Crystal; Symmetry; Method; Result
LiLuC; F-43m; DFT-PBEsol; "lowest optical phonon at the zone centre (negative if imaginary) 414.0 cm⁻¹; mean lattice thermal conductivity at 300 K 28.72 W/(m K); mean lattice thermal conductivity at 300 K with a single isotope of each element 28.90 W/(m K); birefringence (extraordinary less ordinary index) 0.000"
Au2AgIn; I4/mmm; DFT-PBEsol; elastic Debye temperature 160.8 K
ScInN2; Cm; MACE-MPA-0 (machine-learned potential); "shear modulus (Hill average) 103.7 GPa; Young's modulus (Hill average) 258.4 GPa; Poisson's ratio (Hill average) 0.246; longitudinal speed of sound in a polycrystal 6.957 km/s; transverse speed of sound in a polycrystal 4.037 km/s; elastic Debye temperature 578.5 K"
Fe5CoAl6; P2/m; DFT-r2SCAN; volume 12.3 Å³ per atom